crystal & space group & method & volume of the conventional unit cell (Z = 2) [Å³] & volume per atom [Å³] \\
\hline
Li2PbGeSe3S & Cm & MS0 & 379.7 & 23.73 \\